First-principles data

Zr₂SSe₂Te (P3m1)
functional: r2SCAN+rVV10
volume of the unit cell: 159.3 Å³
number of formula units Z: 1

B31 nickel monosilicide
functional: PBE
volume of the unit cell: 97.77 Å³
number of formula units Z: 4
volume per atom: 12.22 Å³

C₁₃H₂₀BrNO₄ (P1̄)
functional: r2SCAN+rVV10
volume of the unit cell: 687.2 Å³
number of formula units Z: 2

CsKH₂Br₄ (I422)
functional: PBEsol
volume of the unit cell: 494.4 Å³
number of formula units Z: 2

hexagonal phosphorus pentoxide
functional: PET-OMATPES (a learned potential that was trained on r2SCAN), at its own relaxed structure and not DFT's
volume of the unit cell (hexagonal axes, 84 atoms): 1215 Å³

Hf3Zn2Ga (P4/mmm)
functional: PBEsol
volume of the unit cell (6 atoms): 104.4 Å³

Mn₂PAs (Pmn2₁)
functional: MACE-MPA-0 (machine-learned potential)
volume of the unit cell: 103.5 Å³
number of formula units Z: 2

KNaAg₂I₄ (I222)
functional: r2SCAN+rVV10
volume of the unit cell: 578.9 Å³
number of formula units Z: 2

Mn3GeAs2 (P63/mmc)
functional: r2SCAN
volume of the unit cell (12 atoms): 205.0 Å³

Li₃SbO₄ (lithium orthoantimonate) (C2/m)
functional: MACE-MPA-0+D3(BJ) (machine-learned potential)
volume of the unit cell: 149.7 Å³
number of atoms in the cell: 16

Sc₈In₂₃MoS₄₇Cl (P1)
functional: r2SCAN
volume of the unit cell (Z = 1): 1762 Å³

L12 LiAl₃
functional: PET-OMAD-S (machine-learned potential)
volume of the unit cell (Z = 1): 63.97 Å³